[r2SCAN+U] CuMnVO₄(111) surface (space group Cmcm, No. 63), a half-occupied layer of Mn termination above O: mean in-plane tensile surface stress = -0.7 N/m
[r²SCAN] MgRh2Zn2 (space group P4/mbm) (remark: metallic, and in good metals electrons carry most of the heat): Pugh's ratio B/G = 2.56, compressional wave velocity = 5.19 km s⁻¹, sound velocity v_T (shear mode) = 2.63 km s⁻¹, mean sound speed = 2.95 km s⁻¹, Debye temperature (Θ_D) = 360 K, κ_L,min = 0.98 W/m·K
[PBEsol+DMFT] NaTl₃Cu₄Te₂O₁₂ (space group C2/m, No. 12) (remark: not the ground state): max. long-lived d moment (PM state) = 0.872 Bohr magnetons, largest unscreened (instantaneous) d-shell local moment = 0.948 Bohr magnetons
[r2SCAN shifted to the HSE06 gap+SOC] Cs2PtBr4 (space group P4/mmm): index of refraction at 589 nm for light polarized perpendicular to the c-axis = 1.87, c-axis refractive index at 589 nm = 1.68
[r²SCAN] Hf3O3N2 (space group Cm): shear modulus = 83.6 GPa, E = 220 GPa, transverse contraction ratio = 0.32, density = 9.12 g/cm³, incompressibility K = 198 GPa, A^U = 0.91
[r²SCAN] TaPO₅ (space group P4/nmm, No. 129), P = 20 GPa: calculated E_g^dir = 4.978 eV
[optB88-vdW] BaMgCu2Si2 (space group P-3m1): formation energy from the elements = -0.29 eV per atom
[rev-vdW-DF2] Ag3Pd (space group Pm-3m), on the lattice of Ag3Cu (remark: doubtful): electronic DOS in a window of about ±0.2 eV centered on the Fermi energy = 0.267 states/eV per atom, mean Fermi velocity ⟨v_F⟩ = 9.117 10⁵ m/s
[r²SCAN] CrPd₅As(101) surface (space group P4/mmm, No. 123), a half-occupied layer of Pd termination above Pd and Pd: surface energy = 1.48 J/m^2
[r2SCANh] filled skutterudite CeFe₄P₁₂: net spin moment = 0.00 μ_B/atom
[PET-MAD-S 1.6 (machine-learned potential)] Nb₄AsP₃ (space group Pmm2, No. 25), -3% (001) biaxial strain: frequency of the lowest Γ-point optical mode (negative values denote imaginary frequencies) = 81.07 cm⁻¹
[r2SCAN+rVV10 shifted to the HSE06 gap] Lu(OH)2Cl (space group Pnma): direct optical absorption onset E_onset at 1 μm⁻¹ = 6.98 eV, calculated offset of the absorption onset above the band gap = 0.57 eV, direct optical absorption onset E_onset at 10 μm⁻¹ = 7.36 eV, direct absorption coefficient at 589 nm = 0.00 per μm, ideal solar conversion efficiency of a 0.5 micron thick PV cell without phonon-assisted absorption = 0.0 %
[HSE] PdO₂ (palladium dioxide) (space group R-3m, No. 166): calculated band gap = 2.73 eV
[r²SCAN] AlVO₄ (aluminium vanadate) (space group I-4, No. 82): elastic modulus c11 = 39.0 GPa, elastic modulus c12 = -26.8 GPa, elastic modulus c13 = 5.6 GPa, elastic modulus c33 = 45.1 GPa, elastic modulus c44 = 7.1 GPa, elastic modulus c66 = 14.6 GPa
[r2SCAN+rVV10] Hg₃In₂S₆ (space group R3, No. 146): electron effective mass in the ab plane = 0.16 m₀, electron m* (∥ c) = 0.14 m₀
[r²SCAN] V2Fe3Ni3 (space group Pmmm): elastic modulus c11 = 222 GPa, elastic modulus c12 = 155 GPa, elastic modulus c13 = 154 GPa, elastic modulus c22 = 237 GPa, elastic modulus c23 = 142 GPa, elastic modulus c33 = 231 GPa
[r²SCAN] Hf4PtN2 (space group Cmcm): mean atoms-in-molecules (AIM) charge on Hf = 1.64 e, mean atoms-in-molecules (AIM) charge on Pt = -2.53 e, mean atoms-in-molecules (AIM) charge on N = -2.01 e
[HSE] CsAuSe₃ (space group C2/c, No. 15): calculated band gap = 1.51 eV
[r²SCAN] Ca₃Ni₂P₃ (space group Cmcm, No. 63): ε′(633 nm) = 1.6, ε″(633 nm) = 6.7
[r²SCAN] BaVN2 (space group Cmce): low-frequency dielectric constant = 24.5
[GGA-PBEsol] Sc₂Ru₃Co (space group R-3m, No. 166): C44 = 53.58 GPa, ν_H = 0.362, longitudinal sound speed in the polycrystalline material = 5.789 km s⁻¹, speed of sound (shear waves, polycrystal) = 2.691 km s⁻¹, Θ_D (elastic) = 364.9 K
[r²SCAN] Ca₂MgP₂ (space group Cmc2₁, No. 36), at T = 600 K: lattice contribution to the thermal conductivity along a within one grain of size 100 nm = 2.1 W/m·K, b-axis κ_ph within one 100 nm crystallite = 1.3 W/m·K, c-axis κ_ph within one 100 nm crystallite = 1.6 W/m·K
[rev-vdW-DF2] Sc₂GaP (space group Cmcm, No. 63): electronic DOS in a window of about ±0.2 eV centered on the Fermi energy = 0.539 states/eV per atom
[r²SCAN] Mg₂InN (space group R-3m, No. 166): V/N = 16.9 Å³/atom